{"compound": "LaTh3Cr8Si8", "space_group": "P4/mmm", "system": "double counting: fixed, bands: r2scan, kelvin: 600", "method": "r2SCAN+DMFT at 600 K with a fixed double counting", "relative DMFT spectral weight of the magnetic ions at the poorer gap edge (taken as 0 for no gap or a gap set by a wide band) [%]": 0.00}
{"compound": "Sr3Mo2O7", "space_group": "Immm", "method": "r2SCAN+U", "V/N [Å³/atom]": 13.7}
{"compound": "Ta3CAs", "space_group": "Cmcm", "method": "r²SCAN", "ρλ product along the least favorable axis [×10⁻¹⁶ Ω m²]": 21.1}
{"compound": "CaLa2C", "space_group": "P-3m1", "system": "(10-10) slab, La-terminated, with CaC beneath", "method": "r²SCAN", "surface formation energy [J/m^2]": 0.69}
{"compound": "Fe3NbV2(PO4)6", "space_group": "R3", "method": "r2SCAN+U shifted to the HSE06 gap", "calculated absorption onset relative to the band gap [eV]": 0.15, "lowest photon energy with direct absorption coefficient α_dir ≥ 10 μm⁻¹ [eV]": 1.87, "optical absorption coefficient for vertical transitions at a wavelength of 589 nm [per μm]": 0.59, "maximum theoretical PV efficiency for a 0.5-micrometer-thick absorber (direct absorption only) [%]": 21.2}
{"compound": "Zr2NiPtSn2", "space_group": "Pm", "method": "r²SCAN", "V/N [Å³/atom]": 20.4}
{"compound": "AgWAsO6", "space_group": "P-31c", "method": "r2SCAN shifted to the HSE06 gap", "refractive index perpendicular to the c axis at 589 nm": 2.44, "n (E ∥ c, λ = 589 nm)": 2.27}
{"compound": "IrPtAg2Al4", "space_group": "P4mm", "system": "uniaxial strain ε = +3% along [100]", "method": "GGA-PBEsol", "D(E) averaged from about 0.2 eV below to about 0.2 eV above EF [states/eV per atom]": 0.310, "strain energy per atom [meV/atom]": 2.871, "uniaxial stress (+ tensile, − compressive) [GPa]": 1.410}
{"compound": "indium orthoniobate", "space_group": "Pnc2", "system": "biaxially strained by -2.4% in the (001) plane", "method": "r2SCAN+D3(BJ)", "lowest optical phonon frequency at Γ (imaginary shown as negative) [1/cm]": 131.1, "direction-averaged optical dielectric constant": 4.761, "n_avg (long-wavelength limit, mean over directions)": 2.182}
{"compound": "ordered Ta0.5Nb0.5Mo", "space_group": "Pmmm", "method": "r²SCAN", "longest Nb–neighbour distance in the first coordination sphere [angstrom]": 2.823}
{"compound": "TaCo5", "space_group": "Cmmm", "system": "using the TaRh5 cell parameters", "method": "r²SCAN", "remark": "without LO-TO splitting", "highest-frequency Γ mode without LO–TO splitting [1/cm]": 175}
{"compound": "wolfram", "space_group": "P6/mmm", "method": "HSE", "lowest optical phonon frequency at Γ (imaginary shown as negative) [1/cm]": -271.8}
{"compound": "ordered MoSe1.5S0.5", "space_group": "P3m1", "system": "molybdenum monovacancy (V(Mo)), Wyckoff position 1b at (1/3, 2/3, 0.49)", "method": "HSE", "donor ionization energy (+/0) [eV]": 1.13, "acceptor ionization energy (0/−) [eV]": 0.56, "charge-state transition level (0/−) under the CBM [eV]": 0.66, "charge-state transition level (−/2−) referenced to the VBM [eV]": 1.11, "charge-state transition level (−/2−) under the CBM [eV]": 0.11}
{"compound": "MgNiPdIn", "space_group": "F-43m", "method": "r²SCAN", "wavelength of the reflectance dip [nm]": 420, "reflectivity at the dip wavelength [%]": 39}
{"compound": "YVNi2Sn2", "space_group": "Pmn21", "method": "r²SCAN", "4d-projected electron count per Y site in the occupied bands": 2.3, "centroid of the occupied Y 4d PDOS (E_VBM = 0) [eV]": -2.07, "3d-projected electron count per V site in the occupied bands": 3.9, "centroid of the occupied V 3d PDOS (E_VBM = 0) [eV]": -1.51, "3d-projected electron count per Ni site in the occupied bands": 8.8, "centroid of the occupied Ni 3d PDOS (E_VBM = 0) [eV]": -2.06}
{"compound": "MgCdZn5O7", "space_group": "R3m", "method": "HSE", "remark": "doubtful: it includes the strain energy of another functional's geometry", "E_f [eV/atom]": -1.62}
{"compound": "CuGaSnTe4", "space_group": "I-4", "system": "temperature: 300", "method": "Boltzmann equation in r2SCAN", "mean κ_lat at T = 300 K obtained by solving the phonon Boltzmann equation with r2SCAN force constants [W m-1 K-1]": 4.09, "smallest eigenvalue of the κL tensor at 300 K (r2SCAN-BTE) [W m-1 K-1]": 3.95, "r2SCAN Boltzmann-transport lattice thermal conductivity anisotropy (highest/lowest direction) at 300 K": 1.10, "r2SCAN BTE mode-averaged phonon linewidth normalized by frequency at 300 K [%]": 1.59, "ratio of coherence conductivity κc to total lattice thermal conductivity κL at 300 K (BTE with the r2SCAN functional) [%]": 0.95}
{"compound": "SmRh", "space_group": "Pm-3m", "system": "(110) surface", "method": "r²SCAN", "work function φ [eV]": 3.38}
{"compound": "Cd2GeCl6", "space_group": "P-31m", "method": "r2SCAN+rVV10", "density-of-states mass of conduction electrons [m₀]": 0.59, "NC (300 K) [cm^-3]": 1.1e+19, "CB1–CB2 separation [eV]": 0.44, "hole effective mass [m₀]": 1.4, "effective hole mass for density of states calculations [m₀]": 1.4, "300 K effective density of valence-band states NV [cm^-3]": 4e+19}
{"compound": "Sr2Ta2O7", "space_group": "Cmc21", "system": "-0.75% uniaxial strain along [010]", "method": "r²SCAN", "strain energy per atom [meV/atom]": 0.418, "uniaxial stress (+ tensile, − compressive) [GPa]": -1.040}
{"compound": "Au3Al", "space_group": "Imm2", "method": "RPA@r2SCAN", "remark": "doubtful: it includes the strain energy of another functional's geometry", "E_f [eV/atom]": -0.20}
{"compound": "Ba3NpF10", "space_group": "Cmcm", "method": "r²SCAN", "calculated min. direct gap [eV]": 1.80, "calculated band gap with SOC [eV]": 1.69}
{"compound": "SnP2Se3S3", "space_group": "R3", "system": "T/K = 600", "method": "r2SCAN+rVV10", "median group velocity of heat-carrying phonons along the direction of highest thermal conductivity [km s⁻¹]": 2.0, "median relaxation time τ of the heat carriers in the direction of maximum thermal conductivity [ps]": 12}
{"compound": "Th2Tl", "space_group": "I4/mcm", "method": "PBEsol+SOC", "electron–phonon coupling constant λ": 0.40, "Σλ_ν/λ for the three lowest phonon branches (ν = 1–3) [%]": 29, "superconducting transition temperature [K]": 0.15, "Tc (anisotropic) [K]": 0.16, "Tc^McMillan [K]": 0.17, "Allen–Dynes Tc [K]": 0.18}